First-principles data

orthorhombic Os1 Ta1 Te4 (Pmn2_1, no. 31) by r2SCAN+rVV10 => exfoliation energy per unit area 23.6 meV/Å^2